Simulation summary

compound  functional  W_sep [J/m2]  minimum distance across the interface d_min [Å]  interface dipole [eV]
BaI2(100)/SrSb2O6(10-12) stack  r²SCAN+rVV10  0.847  2.68  1.65